Calculated properties

- K3BP2 [#15]: HSE06 total spin moment 0.00 μB per formula unit
- FePtSb [P-62m]: PBE (remark: another spin order may be lower) total spin moment 2.65 μB/formula unit
- Mo4BS8Cl3 [P-6]: r2SCAN+rVV10 net moment 0.00 μB/formula unit
- TiAl2GaO6 [#146]: LDA (VWN) (remark: another spin order may be lower) net magnetic moment 1.0 μB/formula unit
- Li10Mn8Ni9Ge9 [#44]: r2SCAN net moment 31.22 μB/formula unit
- OsGa3 [#136]: r2SCAN total spin moment 0.00 μB/formula unit
- V2NiAu [#123]: r2SCAN magnetic moment 0.00 μB/formula unit
- CrNbN2 [Cm]: vdW-DF-cx total spin moment per formula unit 0.00 μB
- LiVPO4 [#63]: r2SCAN+U total magnetic moment per formula unit 0.00 μB
- Ca4Cu3H12 [#229]: PBEsol total magnetic moment 0.00 μB/formula unit
- VSeO4 [#14]: PBE+U total spin moment 1.00 μB/formula unit
- MoPt6Al [#123]: r2SCAN magnetic moment 1.21 μB/formula unit
- YReB2 [#62]: r2SCAN+rVV10 magnetic moment 0.00 μB/formula unit
- Ag2Hg [#71]: r2SCAN+rVV10 magnetic moment per formula unit 0.00 μB
- LiRaFeF6 [#149]: PBEsol (remark: other calculations of this phase find no net moment) magnetic moment per formula unit 5.00 μB
- CsAlS2 [#15]: r2SCAN magnetic moment per formula unit 0.00 μB